First-principles data

According to PBEsol, Li2PdAl (space group F-43m) has a cell volume (Z = 4) of 219.8 Å³.
According to r2SCAN, B27-titanium monoboride has a cell volume (8 atoms) of 84.72 Å³ and a volume per atom of 10.59 Å³.
According to PBEsol, RuNi (space group P3m1) has a cell volume (8 atoms) of 96.48 Å³ and a volume per atom of 12.06 Å³.
At the r2SCAN level, BaLi2O2 (space group I4_1/amd) shows a cell volume (Z = 4) of 316.8 Å³.